First-principles data

| Formula | Symmetry | Method | Remark | Result |
|---|---|---|---|---|
| Re | P63/mmc | MACE-MPA-0 (machine-learned potential) | - | unit cell volume 60.76 Å³; number of atoms in the cell 4 |
| clinopyroxene LiCrGe2O6 | P21/c | r²SCAN | - | unit cell volume (40 atoms) 433.2 Å³ |
| KScSTe | R3m | optB88-vdW | - | unit cell volume (hexagonal axes) 327.1 Å³; number of formula units Z 3; volume per atom 27.26 Å³ |
| Y4GaTe3 | P2/c | r²SCAN | - | unit cell volume (16 atoms) 462.2 Å³ |
| ordered Ba0.5Sr0.5TiO3 | Fm-3m | PET-OMat-S+D3(BJ) (machine-learned potential) | - | unit cell volume 498.1 Å³; number of atoms in the cell 40 |
| Sr2Cr3Ge2 | Pmma | GGA-PBE | - | unit cell volume (Z = 2) 319.9 Å³; volume per atom 22.85 Å³ |
| LiS | P-6m2 | HSE06 | - | unit cell volume 67.35 Å³; number of atoms in the cell 4 |
| ordered Cd0.25Zn0.75Sb2O4 | P2 | r²SCAN+rVV10 | - | unit cell volume (28 atoms) 435.7 Å³ |
| NaBiO2 | P21/c | r²SCAN | - | unit cell volume (16 atoms) 309.8 Å³; volume per atom 19.36 Å³ |
| P3O7 | Pnma | r²SCAN | - | unit cell volume (80 atoms) 1002 Å³ |
| Pt2IrO6 | C2/m | r²SCAN | - | unit cell volume (18 atoms) 200.9 Å³ |
| Ag5CuSb2 | Pm | GGA-PBEsol | - | unit cell volume (8 atoms) 143.8 Å³ |
| Ti3NbSiC2 | Cmcm | PET-MAD-S 1.6 (machine-learned potential) | - | unit cell volume 359.6 Å³; number of atoms in the cell 28 |
| GaSiO3 | I41/a | r²SCAN0 | - | unit cell volume 2515 Å³; number of formula units Z 32 |
| TaMn4Al3 | P4/mmm | r²SCAN | doubtful: the run may have ended in a false, metastable or unconverged electronic or spin state | unit cell volume (8 atoms) 108.0 Å³ |
| SmVB3C | Pbam | GGA-PBE | - | unit cell volume (Z = 4) 241.7 Å³ |
| PbCd2STe2 | Imm2 | r²SCAN | - | unit cell volume 423.7 Å³; number of formula units Z 2 |
| Ta3Ni2 | I4/mmm | GGA-PBEsol | - | unit cell volume 148.2 Å³; number of atoms in the cell 10 |
| ordered Ga0.6Al0.4As | R3m | PET-OMat-S (machine-learned potential) | - | unit cell volume (hexagonal axes) 711.1 Å³; number of atoms in the cell 30 |
| Ba2NiNbO6 | R-3m | r²SCAN+U | - | unit cell volume (hexagonal axes, Z = 9) 1228 Å³; volume per atom 13.65 Å³ |
| GdCl3 | Cmcm | r²SCAN+rVV10 | - | unit cell volume 384.3 Å³; number of formula units Z 4 |
| Eu3Pd2Sn2 | Pbcm | r²SCAN | - | unit cell volume 734.2 Å³; number of formula units Z 4; volume per atom 26.22 Å³ |
| Mn2Ti3SnO12 | P21 | r²SCAN+U | - | unit cell volume 365.0 Å³; number of atoms in the cell 36; volume per atom 10.14 Å³ |
| Ca4PBr5 | P21/m | r²SCAN+rVV10 | - | unit cell volume 606.4 Å³; number of formula units Z 2 |
| Fe10Ge3Si3 | P-62m | r²SCAN | - | unit cell volume 192.5 Å³; number of formula units Z 1; volume per atom 12.03 Å³ |
| LaMgIrSi2 | I-4m2 | r²SCAN | - | unit cell volume 186.7 Å³; number of formula units Z 2 |
| Ag3SbTe4 | C2/m | r²SCAN | - | unit cell volume (16 atoms) 430.6 Å³ |
| W2FeB2 | P4/mbm | r²SCAN | - | unit cell volume (Z = 2) 105.2 Å³; volume per atom 10.52 Å³ |
| hcp Cu | - | GFN1-xTB (tight binding) | - | unit cell volume 28.00 Å³; number of atoms in the cell 2 |
| LuAl26B54 | R-3m | GGA-PBEsol | - | unit cell volume (hexagonal axes) 2080 Å³; number of atoms in the cell 243 |
| CaAu2In2 | P21/m | r²SCAN | - | unit cell volume (10 atoms) 235.0 Å³ |
| cubic perovskite CsCdBr3 | - | PET-MAD-S 1.6 (machine-learned potential) | - | unit cell volume 169.5 Å³; number of formula units Z 1 |